First-principles data

1. LuPdSn in P-62m, element: Sn: r2SCAN, harmonic r2SCAN frequency of the lowest optical mode at Γ (negative values denote imaginary frequencies) 79 cm⁻¹, r2SCAN wavenumber of the highest optical mode at Γ excluding the non-analytical term 183 cm⁻¹, DFT (r2SCAN) frequency of the lowest-lying period-doubling lattice mode (imaginary taken as negative) 17 cm⁻¹, frequency of the most unstable phonon mode from r2SCAN (negative, or 0 if all modes are stable) 0 cm⁻¹, r²SCAN maximum phonon frequency ω_max 199 cm⁻¹, mean phonon wavenumber at the r²SCAN level 112 cm⁻¹
2. Pd3W4S14 in P312: r2SCAN+rVV10, harmonic r2SCAN frequency of the lowest optical mode at Γ (negative values denote imaginary frequencies) 3 cm⁻¹, r2SCAN wavenumber of the highest optical mode at Γ excluding the non-analytical term 446 cm⁻¹, DFT (r2SCAN) frequency of the lowest-lying period-doubling lattice mode (imaginary taken as negative) 2 cm⁻¹, frequency of the most unstable phonon mode from r2SCAN (negative, or 0 if all modes are stable) 0 cm⁻¹, r²SCAN maximum phonon frequency ω_max 446 cm⁻¹, mean phonon wavenumber at the r²SCAN level 266 cm⁻¹
3. bromine pentafluoride in I4: r2SCAN+rVV10, harmonic r2SCAN frequency of the lowest optical mode at Γ (negative values denote imaginary frequencies) 87 cm⁻¹, r2SCAN wavenumber of the highest optical mode at Γ excluding the non-analytical term 644 cm⁻¹, DFT (r2SCAN) frequency of the lowest-lying period-doubling lattice mode (imaginary taken as negative) 19 cm⁻¹, frequency of the most unstable phonon mode from r2SCAN (negative, or 0 if all modes are stable) 0 cm⁻¹, r²SCAN maximum phonon frequency ω_max 690 cm⁻¹, mean phonon wavenumber at the r²SCAN level 306 cm⁻¹